Calculated properties

| crystal | symmetry | functional | interband ε_2 at 0.5 eV | interband ε_2 at 0.75 eV | interband ε_2 at 1 eV | interband ε_2 at 1.25 eV | interband ε_2 at 1.5 eV | interband ε_2 at 2 eV |
|---|---|---|---|---|---|---|---|---|
| YPd2Sn | Fm-3m | DFT-r2SCAN | 43 | 37 | 19 | 26 | 25 | 13 |